Computed values

PBEsol gives SrCa3Sn2O8 (Pm) a lowest q = 0 optical phonon frequency ν_opt (minus sign if imaginary) of 100.8 cm^-1.